Task: estimate the r2SCAN result for Cr₂Pd₃Pt₃ [Pmmm, no. 47].
Answer: energy above hull 25 meV/atom, cohesive energy 4.80 eV/atom, states at Fermi level 1.27 per eV per atom, unenhanced Sommerfeld coefficient 23.84 mJ/(mol K²), density 14.13 g/cm³ and formation energy with spin-orbit coupling -0.252 eV/atom

Q: What does r2SCAN give for Ni₂RhPt [I4/mmm, no. 139]?
A: The energy above hull is 23 meV/atom, the cohesive energy is 5.16 eV/atom, the states at Fermi level is 1.17 per eV per atom, the unenhanced Sommerfeld coefficient is 11.08 mJ/(mol K²), the density is 13.5 g/cm³ and the formation energy with spin-orbit coupling is -0.054 eV/atom.

Q: What does r2SCAN give for ScZrIn3 [P21/c]?
A: The energy above hull is 57 meV/atom, the cohesive energy is 3.79 eV/atom, the states at Fermi level is 0.57 per eV per atom, the unenhanced Sommerfeld coefficient is 6.70 mJ/(mol K²) and the density is 7.05 g/cm³.

Q: What does r2SCAN give for BaIn₂O₄ [P2₁/m, no. 11]?
A: The vibrational entropy (50 K) is 14.0 J/(mol K), the vibrational entropy (100 K) is 47.6 J/(mol K), the vibrational entropy (200 K) is 114.1 J/(mol K), the vibrational entropy (298 K) is 168.0 J/(mol K), the vibrational entropy (600 K) is 278.6 J/(mol K) and the vibrational entropy (1000 K) is 365.4 J/(mol K).

Task: estimate the PBEsol+DMFT result for TiCoGe [P6₃/mmc, no. 194].
Answer: electronic heat capacity coefficient γ 8.898 mJ/(mol K²)

Task: estimate the r2SCAN+U result for Sr₂YFeO₅ [Cmc2₁, no. 36].
Answer: vibrational entropy (50 K) 13.5 J/(mol K), vibrational entropy (100 K) 54.0 J/(mol K), vibrational entropy (200 K) 138.6 J/(mol K), vibrational entropy (298 K) 207.9 J/(mol K), vibrational entropy (600 K) 349.2 J/(mol K) and vibrational entropy (1000 K) 459.9 J/(mol K)

Task: estimate the r2SCAN+rVV10 result for Hf₃Po₂ [I4/mmm, no. 139].
Answer: energy above hull 0.0 meV/atom, cohesive energy 5.45 eV/atom, states at Fermi level 0.58 per eV per atom, unenhanced Sommerfeld coefficient 6.85 mJ/(mol K²), density 12 g/cm³ and formation energy with spin-orbit coupling -0.385 eV/atom

Q: What does r2SCAN give for KCu3S2 [C2/m]?
A: The isochoric heat capacity (50 K) is 57.0 J/(mol K), the isochoric heat capacity (100 K) is 100.8 J/(mol K), the isochoric heat capacity (200 K) is 132.6 J/(mol K), the isochoric heat capacity (298 K) is 141.0 J/(mol K), the isochoric heat capacity (600 K) is 147.6 J/(mol K) and the isochoric heat capacity (1000 K) is 148.8 J/(mol K).

Q: What does r2SCAN+U give for Ba₂Mo₃O₁₀ [C2/m, no. 12]?
A: The vibrational entropy (50 K) is 34 J/(mol K), the vibrational entropy (100 K) is 102 J/(mol K), the vibrational entropy (200 K) is 231 J/(mol K), the vibrational entropy (298 K) is 336 J/(mol K), the vibrational entropy (600 K) is 561 J/(mol K) and the vibrational entropy (1000 K) is 742 J/(mol K).

Task: estimate the PBEsol+DMFT result for CoNiInSb [Pmn2₁, no. 31].
Answer: electronic heat capacity coefficient γ 7.340 mJ/(mol K²)

Task: estimate the PBEsol+DMFT result for NbS2 [R-3m] (at 1 GPa).
Answer: electronic heat capacity coefficient γ 4.998 mJ/(mol K²)
Measurements on NbS2 (phase not stated) at ambient pressure find a Sommerfeld coefficient of 10.71 mJ/(mol K²).

Q: What does PBEsol+DMFT give for NbPt2Al5 [I4/mmm]?
A: The electronic heat capacity coefficient γ is 9.872 mJ/(mol K²).